{"formula": "AlAs4In3", "sg": "P-43m", "case": "at 300 K", "xc": "r2SCAN+rVV10", "frequency below which heat is carried (50%) [cm-1]": 39, "frequency below which heat is carried (90%) [cm-1]": 84}
{"formula": "Ba3BrInSe4", "sg": "I4/mcm", "case": "substitutional K impurity at the Ba site (K_Ba), site 8h at 0.15 0.65 0", "xc": "r2SCAN+rVV10 with HSE06 band edges", "remark": "further charges may be stable", "emission width at 300 K (electron capture at charge 0) [eV]": 0.53}
{"formula": "β-silicon nitride", "sg": "P63/m", "case": "Al–Al complex (Al_Si–Al_Si)", "xc": "hybrid DFT (HSE06)", "net spin moment (charge 0) [μB]": 0, "net spin moment (charge -1) [μB]": 1, "net spin moment (charge -2) [μB]": 0}
{"formula": "Ga2Mo4N", "sg": "P4/mmm", "xc": "DFT (r2SCAN)", "volume [Å³ per atom]": 13.9}
{"formula": "BaBi2Mg2", "sg": "P-3m1", "case": "Mg self-interstitial (Mg_i)", "xc": "r2SCAN+rVV10 with HSE06 band edges", "remark": "further charges may be stable", "transition level above valence band (+2/+1) [eV]": 0.70, "transition level below conduction band (+2/+1) [eV]": 0.42, "transition level above valence band (+1/0) [eV]": 0.96, "transition level below conduction band (+1/0) [eV]": 0.17}
{"formula": "Ga2MgN4Sn", "sg": "I-42m", "xc": "DFT (r2SCAN)", "computed band gap [eV]": 1.65}
{"formula": "AgBaNaS4Sn", "sg": "I-4", "xc": "DFT (PBEsol)", "elastic constant C13 [GPa]": 26.29, "elastic constant C33 [GPa]": 47.37, "elastic constant C44 [GPa]": 13.85, "Poisson's ratio (Hill average)": 0.340, "longitudinal speed of sound in a polycrystal [km/s]": 3.732, "transverse speed of sound in a polycrystal [km/s]": 1.838}
{"formula": "SiSn", "sg": "R-3m", "xc": "DFT (r2SCAN)", "volume [Å³ per atom]": 27.1}
{"formula": "CrSnO(BO3)", "sg": "Pnma", "xc": "hybrid DFT (HSE06)", "computed band gap [eV]": 3.32}
{"formula": "Sc5Zr3", "sg": "Cmmm", "xc": "DFT (r2SCAN)", "mean Bader basin volume (Sc) [Å³]": 16.4, "mean Bader basin volume (Zr) [Å³]": 36.6}
{"formula": "CsFO7P2Si", "sg": "P21", "case": "holes in the valence band", "xc": "r2SCAN + SOC", "remark": "The holes are so heavy that they may hop rather than move in bands, which the calculation assumes", "Seebeck coefficient at 900 K (doping 1e+18 per cm³) [μV/K]": 805, "Seebeck coefficient at 900 K (doping 1e+19 per cm³) [μV/K]": 606, "Seebeck coefficient at 900 K (doping 1e+20 per cm³) [μV/K]": 407, "Seebeck coefficient at 900 K (doping 1e+21 per cm³) [μV/K]": 204}
{"formula": "HfTiZn2", "sg": "P4/mmm", "xc": "DFT (r2SCAN)", "sizes of spin moments (with spin-orbit coupling, Hf) [μB]": 0.28, "sizes of spin moments (with spin-orbit coupling, Ti) [μB]": 0.92}
{"formula": "HfTi7S8", "sg": "P-6m2", "xc": "DFT (PBEsol)", "volume [Å³ per atom]": 14.7}
{"formula": "Au(100) on top of InGaP2(100) [zincblende (110)], coincidence cell 3", "xc": "r2SCAN+rVV10", "remark": "this method failed a lab check: work of separation", "work of separation [J/m²]": 1.53}
{"formula": "CuPu2S4Tl", "sg": "Cmcm", "xc": "DFT (r2SCAN)", "nearest neighbours (Cu–S) [Å]": 2.31, "nearest neighbours (Pu–S) [Å]": 2.76, "nearest neighbours (Tl–S) [Å]": 3.21}
{"formula": "zinc cyanamide (ZnCN2)", "sg": "I-42d", "xc": "r2SCAN+rVV10", "formation energy [eV per atom]": -0.17}
{"formula": "Ag2AuBr6Pd", "sg": "P1", "xc": "hybrid DFT (HSE06)", "computed band gap [eV]": 1.09}
{"formula": "sodium iron trifluoride (NaFeF3)", "sg": "Pnma", "xc": "r2SCAN+U", "mean electron effective mass [electron masses]": 0.56}
{"formula": "portlandite (calcium hydroxide)", "expt.": "formation enthalpy -235.8 kcal/mol (portlandite, 298 K)", "xc": "BEEF-vdW", "formation energy [eV per atom]": -1.90}
{"formula": "Ca2CoN2Ni", "sg": "Pmmm", "xc": "DFT (r2SCAN)", "nearest neighbours (Ni–N) [Å]": 1.77, "nearest neighbours (Co–N) [Å]": 1.78, "nearest neighbours (Ca–N) [Å]": 2.49}
{"formula": "PdRuTi4", "sg": "P4/mmm", "xc": "DFT (PBEsol)", "elastic constant C33 [GPa]": 223.5, "elastic constant C44 [GPa]": 91.73, "Drude plasma energy (mean over directions) [eV]": 3.940, "Drude plasma energy (in the basal plane) [eV]": 4.211, "Drude plasma energy (along c) [eV]": 3.333, "resistivity times mean free path, ρλ (mean over directions) [10⁻¹⁶ Ω m²]": 12.07}
{"formula": "Bi3ScSe6", "sg": "P21/m", "case": "electrons in the conduction band", "xc": "HSE06 + SOC", "Seebeck coefficient at 900 K (doping 1e+18 per cm³) [μV/K]": -184, "Seebeck coefficient at 900 K (doping 1e+19 per cm³) [μV/K]": -334, "Seebeck coefficient at 900 K (doping 1e+20 per cm³) [μV/K]": -199, "Seebeck coefficient at 900 K (doping 1e+21 per cm³) [μV/K]": -24}
{"formula": "CsF6K2Sb", "sg": "R3", "xc": "DFT (r2SCAN)", "electrons per atom (filled shells, Sb 5p)": 1.2, "band centre from the valence band top (filled shells, Sb 5p) [eV]": -4.04, "electrons per atom (filled shells, F 2p)": 5.7, "band centre from the valence band top (filled shells, F 2p) [eV]": -2.99}
{"formula": "AlCuGeS4", "sg": "I-4", "xc": "DFT (r2SCAN)", "static dielectric constant": 8.3}